Calculated properties

crystal & symmetry & functional & formation energy [eV/atom] \\
\hline
SrIrZn3 & C2/m & r²SCAN & -0.35 \\
La3Ir2Cu2Ge4 & Immm & r²SCAN & -0.81 \\
Zr2ScCaN4 & Imma, #74 & r²SCAN & -1.90 \\
Pd4Zr2HfAs4 & Pm, #6 & r²SCAN & -0.91 \\